Computed values

## ScOF [Pnma]
r2SCAN shifted to the HSE06 gap results
onset of direct absorption at 1 per μm: 7.06 eV
computed onset above band gap: 0.14 eV
onset of direct absorption at 10 per μm: 7.24 eV
direct absorption at 589 nm: 0.00 per μm
efficiency of an ideal solar cell 0.5 μm thick by direct absorption: 0.0 %

## MgSc3N [No. 221]
r2SCAN meta-GGA results
mean phonon frequency (Sc): 202 cm-1
mean phonon frequency (Mg): 241 cm-1
mean phonon frequency (N): 395 cm-1

## W5Ta2 [No. 166]
r2SCAN meta-GGA results
formation energy: -0.10 eV per atom

## Cr4O2SeS [No. 6]
r2SCAN shifted to the HSE06 gap results
refractive index at 589 nm (at 27° from c): 3.42
refractive index at 589 nm (along b): 3.60
refractive index at 589 nm (at 41° from a): 4.43

## HfLa2O5 [No. 62], T = 300 K
r2SCAN meta-GGA results
lattice thermal conductivity: 1.8 W/(m K)
isotopically pure lattice thermal conductivity: 1.8 W/(m K)
lattice thermal conductivity in 100 nm grains: 1.4 W/(m K)
lattice thermal diffusivity: 0.80 mm²/s
isochoric heat capacity: 2.21 MJ/(m³ K)
heat capacity weighted anharmonic linewidth percent of frequency: 6.9

## FeCo3O8 [No. 9]
r2SCAN+U results
mean on site force constant (Co): 495 N/m
mean on site force constant (Fe): 254 N/m
mean on site force constant (O): 235 N/m

## V2CoPt2 [C2/m]
r2SCAN meta-GGA results
magnetic moment: 0.00 μB per atom

## Mo2Ir [P-6m2]
GGA-PBEsol results
density of states within about 0.2 eV of the Fermi level: 0.856 states/eV per atom

## Lu3InC2F4 [Cm]
PET-MAD-S 1.6 (machine-learned potential) results
lowest optical phonon at the zone centre (negative if imaginary): 78.38 cm⁻¹

## SrGeSeO6 [P-31c]
r2SCAN meta-GGA results
quadrupole coupling size (Ge): 8.41 MHz
highest NQR line (Ge): 1.40 MHz
field gradient Vzz (Se): 0.73 ×10²¹ V/m²
field gradient's asymmetry (Se): 0.00
field gradient Vzz (O): 13.9 ×10²¹ V/m²
field gradient's asymmetry (O): 0.65

## NpIn2SrCl8 [No. 10]
r2SCAN+rVV10 results
mean Bader basin volume (Sr): 18.7 Å³
mean Bader basin volume (In): 23.6 Å³
mean Bader basin volume (Np): 20.3 Å³
mean Bader basin volume (Cl): 29.3 Å³

## GdMg2Ag [Fm-3m]
r2SCAN meta-GGA results
remark: metallic, and in good metals electrons carry most of the heat
bulk over shear modulus: 2.36
longitudinal sound speed: 3.64 km/s
transverse sound speed: 1.89 km/s
mean sound speed: 2.12 km/s
Debye temperature: 225 K
minimum lattice thermal conductivity: 0.53 W/(m K)

## RuY7I12 [No. 148]
r2SCAN+rVV10 results
volume: 37.0 Å³ per atom

## Na3Y2ScSe6 [C2/m], at 300 K
r2SCAN+rVV10 results
median speed (heat carriers along the worst direction): 1.0 km/s
median lifetime (heat carriers along the worst direction): 9.2 ps

## Cs4P2Se6·4H2O [Pnnm]
r2SCAN meta-GGA results
electron mass (along c): 0.41 m_e
electron mass (along b): 0.61 m_e
electron mass (along a): 2.4 m_e

## Al2SnS [I-42d]
DFT-LDA results
elastic constant C33: 87.69 GPa
elastic constant C44: 37.34 GPa
Poisson's ratio (Hill average): 0.289
longitudinal speed of sound in a polycrystal: 5.191 km/s
transverse speed of sound in a polycrystal: 2.826 km/s
elastic Debye temperature: 326.4 K

## PtIrZrMg [No. 119]
r2SCAN meta-GGA results
formation energy: -0.92 eV per atom

## PaGdBa2O6 [No. 12]
r2SCAN shifted to the HSE06 gap results
refractive index at 589 nm (along b): 1.96
refractive index at 589 nm (perpendicular to the bc plane): 1.97
refractive index at 589 nm (along c): 1.99

## C14H18Br2I2N2 [No. 2]
r2SCAN+rVV10 results
electron effective mass: 45.00 electron masses

## GaCuRhMg3Y3 [No. 174]
r2SCAN meta-GGA results
nearest neighbours (Mg–Cu): 2.69 Å
nearest neighbours (Mg–Ga): 2.89 Å
nearest neighbours (Y–Rh): 2.92 Å

## PaGeMoO6 [No. 163]
r2SCAN+U results
mean Bader charge (Pa): 2.98 e
mean Bader charge (Ge): 2.51 e
mean Bader charge (Mo): 2.06 e
mean Bader charge (O): -1.26 e

## LaRh6Ge3Si [P-6m2]
r2SCAN meta-GGA results
interband ε2 (0.5 eV): 30
interband ε2 (0.75 eV): 42
interband ε2 (1 eV): 34
interband ε2 (1.25 eV): 26
interband ε2 (1.5 eV): 25
interband ε2 (2 eV): 23

## Ba2CuO2F2 [I4/mmm]
r2SCAN meta-GGA results
electron effective mass: 0.97 electron masses

## AlSiCN [No. 156]
HSE06 with spin-orbit coupling results
spin splitting at the conduction edge in HSE06: 0.000 meV
band gap with spin-orbit coupling in HSE06: 4.42 eV
spin splitting at the valence edge in HSE06: 0.000 meV
linear coefficient of the valence edge's spin splitting in HSE06: 0.00 eV Å
excess of the least direct gap over the band gap with spin-orbit coupling in HSE06: 0.86 eV
valley splitting of the valence edge in HSE06: 0.000 meV